{"formula": "(NH4)2Ni(H2P2O7)2·2H2O", "sg": "P-1, triclinic", "xc": "r2SCAN+U+rVV10", "total magnetic moment [μB per formula unit]": 2.00}
{"formula": "AlB2-type NbB2", "xc": "r2SCAN", "total magnetic moment [μB per formula unit]": 0.00}
{"formula": "BaSr3TiCoO8", "sg": "Amm2, orthorhombic", "xc": "PBEsol", "remark": "another spin order may be lower", "total magnetic moment [μB per formula unit]": 1.00}
{"formula": "SrCo7Pd24", "sg": "Pm-3m, cubic", "xc": "r2SCAN", "remark": "the magnetic order is undecided", "total magnetic moment [μB per formula unit]": 16.81}
{"formula": "Ta3Co4Be7B", "sg": "Fm-3m, cubic", "xc": "r2SCAN", "total magnetic moment [μB per formula unit]": 0.00}
{"formula": "KEuPd5Cu5", "sg": "Cmm2, orthorhombic", "xc": "RPBE+U", "remark": "another spin order may be lower", "total magnetic moment [μB per formula unit]": 6.90}
{"formula": "Ba4NI2Cl3", "sg": "C2, monoclinic", "xc": "r2SCAN", "total magnetic moment [μB per formula unit]": 0.00}
{"formula": "FeCoB2", "sg": "Pmn21", "xc": "PBEsol", "total magnetic moment [μB per formula unit]": 1.05}
{"formula": "MnPt2Ni9", "sg": "P-3m1, trigonal", "xc": "AM05", "remark": "another spin order may be lower", "total magnetic moment [μB per formula unit]": 9.75}
{"formula": "Na3Li8Er3O10", "sg": "C2/c, monoclinic", "xc": "r2SCAN", "remark": "4f moments left out", "total magnetic moment [μB per formula unit]": 0.00}
{"formula": "Cs3GaCl6", "sg": "F-43m, cubic", "xc": "r2SCAN", "total magnetic moment [μB per formula unit]": 0.00}
{"formula": "LuRu3B2", "sg": "P6/mmm", "xc": "r2SCAN", "total magnetic moment [μB per formula unit]": 0.00}
{"formula": "LaCoGe", "sg": "P4/nmm, tetragonal", "xc": "revTPSS", "remark": "the magnetic order is undecided", "total magnetic moment [μB per formula unit]": 0.41}
{"formula": "Sc2CoGe2", "sg": "C2/m, monoclinic", "xc": "r2SCAN", "total magnetic moment [μB per formula unit]": 0.00}
{"formula": "tetragonal Ruddlesden-Popper Sr3Hf2O7", "sg": "I4/mmm", "xc": "r2SCAN0", "total magnetic moment [μB per formula unit]": 0.00}
{"formula": "Ca2Co3Cd", "sg": "R-3m, rhombohedral", "xc": "HSEsol", "remark": "another spin order may be lower", "total magnetic moment [μB per formula unit]": 5.02}